We ran r²SCAN on tetragonal Cd2Sn2SeS3 (I4/mmm, #139) and found that its volume of the conventional unit cell is 367.9 Å³ and its number of formula units Z is 2.

We ran HSEsol on monoclinic ZrTe2 (P21/m, #11) and found that its volume of the conventional unit cell is 168.9 Å³ and its number of formula units Z is 2.

We ran r²SCAN on tetragonal BaSc2ZrO6 (P4/mmm, #123) and found that its volume of the conventional unit cell (10 atoms) is 129.0 Å³ and its volume per atom is 12.90 Å³.

We ran r²SCAN on monoclinic NaEuPt2Tl (Cc, #9) and found that its volume of the conventional unit cell (20 atoms) is 459.0 Å³ and its volume per atom is 22.95 Å³.